First-principles data

## GdNbO4 (C2/c)
r2SCAN results
entropy of lattice vibrations at 50 K: 7.8 J/(mol K)
entropy of lattice vibrations at 100 K: 31.2 J/(mol K)
entropy of lattice vibrations at 200 K: 80.4 J/(mol K)
entropy of lattice vibrations at 298 K: 121.8 J/(mol K)
entropy of lattice vibrations at 600 K: 211.2 J/(mol K)
entropy of lattice vibrations at 1000 K: 284.4 J/(mol K)

## RbSmS2 (R-3m)
r2SCAN+rVV10 results
entropy of lattice vibrations at 50 K: 18.8 J/(mol K)
entropy of lattice vibrations at 100 K: 53.6 J/(mol K)
entropy of lattice vibrations at 200 K: 108.0 J/(mol K)
entropy of lattice vibrations at 298 K: 144.8 J/(mol K)
entropy of lattice vibrations at 600 K: 212.4 J/(mol K)
entropy of lattice vibrations at 1000 K: 262.8 J/(mol K)

## VNiRhZn (P4mm)
r2SCAN results
E_above_hull: 53 meV atom⁻¹
cohesive energy of the solid: 4.39 eV per atom
DOS at EF: 0.70 per eV per atom
bare electronic specific heat coefficient γ: 6.60 mJ/(mol K²)
calculated density: 9.04 g/cc

## CaMg14CoO16 (P4/mmm)
r2SCAN+U results
entropy of lattice vibrations at 50 K: 6 J/(mol K)
entropy of lattice vibrations at 100 K: 54 J/(mol K)
entropy of lattice vibrations at 200 K: 259 J/(mol K)
entropy of lattice vibrations at 298 K: 470 J/(mol K)
entropy of lattice vibrations at 600 K: 947 J/(mol K)
entropy of lattice vibrations at 1000 K: 1338 J/(mol K)